Computed values

La2YTe4 [I-42d] by r2SCAN+rVV10 → field gradient Vzz (Te) 5.04 ×10²¹ V/m², field gradient's asymmetry (Te) 0.69
HfRu2Ge [Fm-3m] by PET-OMAD-S (machine-learned potential) → shear modulus (Hill average) 111.3 GPa, Young's modulus (Hill average) 286.3 GPa, elastic constant C11 391.6 GPa, elastic constant C12 138.4 GPa, elastic constant C44 102.2 GPa, Poisson's ratio (Hill average) 0.286